Calculated properties

crystal & symmetry & functional & first-neighbor distance r(Cr–O) [Å] & first-neighbor distance r(Sn–O) [Å] & first-neighbor distance r(Tl–O) [Å] \\
\hline
TlCr2SnO8 & C2/m & r2SCAN+U & 1.60 & 2.04 & 2.86 \\